Computed values

- Hf2VPd in P4/mmm: DFT-r2SCAN mean Bader basin volume (Hf) 16.5 Å³, mean Bader basin volume (V) 16.6 Å³, mean Bader basin volume (Pd) 22.4 Å³
- AgAu3Ca2 in #8: DFT-r2SCAN mean Bader basin volume (Ca) 14.1 Å³, mean Bader basin volume (Ag) 23.3 Å³, mean Bader basin volume (Au) 27.7 Å³